Computed values

CaNi2O3 (space group Immm, no. 71) by DFT-r2SCAN => volume of the unit cell (12 atoms) 126.6 Å³, volume per atom 10.55 Å³
ZnAlAsS (space group Cm) by DFT-r2SCAN => volume of the unit cell (8 atoms) 169.9 Å³